crystal; space group; case; method; remark; result
baddeleyite-type ZrO2 (001)–Bi (0001) interface; -; -; r2SCAN+rVV10; this method failed a lab check: a work of adhesion's change between two substrates; "ideal work of separation 0.430 J/m²; W_adh (upper limit 2 × metal surface energy) 0.432 J/m²; equilibrium wetting angle θ_eq 67.2 deg"
Cu3Zn2Ga; Cmmm; -; DFT (r2SCAN); -; "Cu 3d orbital occupancy per atom 9.8; normalized first moment of the occupied Cu 3d projected density of states about E_F -3.71 eV; Zn 3d orbital occupancy per atom 10; normalized first moment of the occupied Zn 3d projected density of states about E_F -7.93 eV; Ga 4s orbital occupancy per atom 1.3; normalized first moment of the occupied Ga 4s projected density of states about E_F -7.42 eV"
LaAgAu2; Fm-3m; -; DFT (r2SCAN); -; N(E_F) with SOC 0.36 per eV per atom
Lu2CoGa8; P4/mmm; -; DFT (r2SCAN); -; "unscreened Drude ħω_p 5.24 eV; lowest principal unscreened plasma frequency 3.49 eV; energy of the lowest plasmon mode 14.99 eV; −ε′/ε″ (633 nm) 0.06; fraction of incident sunlight absorbed by an opaque specimen 35 %; VLT (10 nm film) 14 %"
Rb2Li3I5; C2/m; -; DFT (PBEsol); -; "orientationally averaged electronic relative permittivity ε_r,∞ 3.398; orientationally averaged refractive index in the long-wavelength limit 1.843"
Y2CoPdO6; P21/c; -; r2SCAN+U; -; mean combined spin moment of each Co atom and the polarization it induces 3 Bohr magnetons
V4Co5Sb5(120); I-4; V4Co5Sb5-terminated, with V4Co5Sb5 beneath, from the bulk band edges; DFT (r2SCAN); -; E_vac − E_VBM 4.8 eV
ordered Ba0.75Sr0.25Po; Cmmm; -; r2SCAN+rVV10; -; energy spacing of the two uppermost valence bands 0.00 eV